compound, symmetry, theory, result
SrP4, "P21/c, monoclinic", r2SCAN+rVV10, hole effective mass at 19° from the a axis 0.34 m₀; hole effective mass at 19° from the c* axis 0.53 m₀; hole mass along the b-axis 0.85 m₀
MnFeTi(PO4)3, R3c, r2SCAN+U, E_above_hull 0.0 meV/atom; mass density 3.31 g/cm³